Calculated properties

When PrOCl (space group P4/nmm) is calculated with PET-OMat-S (machine-learned potential), the cell volume (Z = 2) is 115.8 Å³.

We ran PBEsol on Li₂SiO₃ (space group Cmc2₁) and found that its cell volume (Z = 4) is 235.9 Å³.

We ran PET-OMat-S (machine-learned potential) on Al₂Ir₂FeMnZr₂ (space group P4̄m2) and found that its cell volume (Z = 1) is 120.7 Å³.

We ran LDA on Ni₃S₂ (space group R32) and found that its cell volume (hexagonal axes, 15 atoms) is 187.9 Å³.

We ran PET-MAD-S 1.6 (machine-learned potential) on V₂O₅ (space group I4/mmm) and found that its cell volume is 212.8 Å³, its number of atoms in the cell is 14 and its volume per atom is 15.20 Å³.

We ran r2SCAN+rVV10 on Tl4ThTe4 (space group C2/m) and found that its cell volume (18 atoms) is 653.4 Å³.

When Y₃Mg₂ (space group P4/mmm) is calculated with MEAM (force field), the cell volume is 279.1 Å³, the number of atoms in the cell is 10 and the volume per atom is 27.91 Å³.

When MgPb3SnS5 (space group R3m) is calculated with r2SCAN, the cell volume (hexagonal axes) is 731.7 Å³ and the number of formula units Z is 3.

When Ba2ScSbO6 (space group Fm-3m) is calculated with HISS+SOC, the cell volume (40 atoms) is 544.3 Å³ and the volume per atom is 13.61 Å³.

We ran MACE-MPA-0 (machine-learned potential) on Hg₂SbBr (space group P3m1) and found that its cell volume is 129.2 Å³ and its number of atoms in the cell is 4.

We ran r2SCAN on Ba2WRe2O12 (space group P-1) and found that its cell volume is 617.1 Å³, its number of atoms in the cell is 34 and its volume per atom is 18.15 Å³.

We ran HSE06 on Zn₂Ag₂ZrSr (space group P3̄m1) and found that its cell volume (Z = 1) is 135.1 Å³.